DFT results

When Mn2VS6 [C2/m] is calculated with r2SCAN+rVV10, the C_v(50 K) is 31.5 J/(mol K), the C_v(100 K) is 95.4 J/(mol K), the C_v(200 K) is 171.9 J/(mol K), the C_v(298 K) is 198.0 J/(mol K), the C_v(600 K) is 217.8 J/(mol K) and the C_v(1000 K) is 222.3 J/(mol K). When GdLi3P2 [P-3m1] is calculated with r2SCAN, the C_v(50 K) is 21.0 J/(mol K), the C_v(100 K) is 60.0 J/(mol K), the C_v(200 K) is 108.0 J/(mol K), the C_v(298 K) is 127.8 J/(mol K), the C_v(600 K) is 143.4 J/(mol K) and the C_v(1000 K) is 147.6 J/(mol K). We ran r2SCAN+rVV10 on Cl5In2Pr [Pnma] and found that its C_v(50 K) is 99.2 J/(mol K), its C_v(100 K) is 155.2 J/(mol K), its C_v(200 K) is 185.6 J/(mol K), its C_v(298 K) is 192.8 J/(mol K), its C_v(600 K) is 197.6 J/(mol K) and its C_v(1000 K) is 199.2 J/(mol K). We ran r2SCAN on Ni2HfSb [P63/mmc] and found that its C_v(50 K) is 32.8 J/(mol K), its C_v(100 K) is 68.4 J/(mol K), its C_v(200 K) is 90.0 J/(mol K), its C_v(298 K) is 95.2 J/(mol K), its C_v(600 K) is 98.4 J/(mol K) and its C_v(1000 K) is 99.2 J/(mol K). We ran r2SCAN on GdMoN3 [C2/c] and found that its C_v(50 K) is 19.0 J/(mol K), its C_v(100 K) is 43.5 J/(mol K), its C_v(200 K) is 75.0 J/(mol K), its C_v(298 K) is 92.5 J/(mol K), its C_v(600 K) is 113.5 J/(mol K) and its C_v(1000 K) is 120.5 J/(mol K). We ran r2SCAN on corundum-type dirhodium trioxide (Rh2O3) and found that its C_v(50 K) is 6.5 J/(mol K), its C_v(100 K) is 26.5 J/(mol K), its C_v(200 K) is 65.0 J/(mol K), its C_v(298 K) is 89.0 J/(mol K), its C_v(600 K) is 113.5 J/(mol K) and its C_v(1000 K) is 120.5 J/(mol K). Experimentally, it has a heat capacity of 104.1 J/(mol K) (298 K). When BaV3O8 [P-1] is calculated with r2SCAN+U, the C_v(50 K) is 44 J/(mol K), the C_v(100 K) is 103 J/(mol K), the C_v(200 K) is 180 J/(mol K), the C_v(298 K) is 222 J/(mol K), the C_v(600 K) is 272 J/(mol K) and the C_v(1000 K) is 289 J/(mol K). We ran r2SCAN on inverse perovskite InNSc3 and found that its C_v(50 K) is 19.0 J/(mol K), its C_v(100 K) is 57.0 J/(mol K), its C_v(200 K) is 94.5 J/(mol K), its C_v(298 K) is 109.0 J/(mol K), its C_v(600 K) is 120.5 J/(mol K) and its C_v(1000 K) is 123.0 J/(mol K). We ran r2SCAN on Lu5O12Ru2 [C2/m] and found that its C_v(50 K) is 63 J/(mol K), its C_v(100 K) is 156 J/(mol K), its C_v(200 K) is 294 J/(mol K), its C_v(298 K) is 369 J/(mol K), its C_v(600 K) is 443 J/(mol K) and its C_v(1000 K) is 462 J/(mol K). We ran r2SCAN on gamma-TiAl [P4/mmm] and found that its C_v(50 K) is 4.6 J/(mol K), its C_v(100 K) is 20.4 J/(mol K), its C_v(200 K) is 38.4 J/(mol K), its C_v(298 K) is 44.2 J/(mol K), its C_v(600 K) is 48.4 J/(mol K) and its C_v(1000 K) is 49.4 J/(mol K). We ran r2SCAN on β1-trinickel silicide (Ni3Si) and found that its C_v(50 K) is 12.4 J/(mol K), its C_v(100 K) is 44.4 J/(mol K), its C_v(200 K) is 78.4 J/(mol K), its C_v(298 K) is 89.2 J/(mol K), its C_v(600 K) is 96.8 J/(mol K) and its C_v(1000 K) is 98.8 J/(mol K). When In2Nb6VCl18 [R-3] is calculated with r2SCAN+U, the C_v(50 K) is 176 J/(mol K), the C_v(100 K) is 386 J/(mol K), the C_v(200 K) is 567 J/(mol K), the C_v(298 K) is 621 J/(mol K), the C_v(600 K) is 659 J/(mol K) and the C_v(1000 K) is 670 J/(mol K).